Task: estimate the HSE06 hybrid DFT result for a Vac(O) center in Ag2ZnO4 in I41/a, no. 88 (remark: The perfect crystal gains by a distortion that a defect or a carrier set off in another calculation, so it is probably unstable at 0 K, and these numbers are for the undistorted form).
Answer: double acceptor level (-/2-) above E_v 1.86 eV and double acceptor level (-/2-) below E_c 0.32 eV

Task: estimate the r²SCAN with HSE06 band edges result for a Ce(Na) center in antifluorite Na2S (remark: further charges may be stable).
Answer: FWHM at 300 K of the luminescence from hole capture by a centre of charge +1 0.35 eV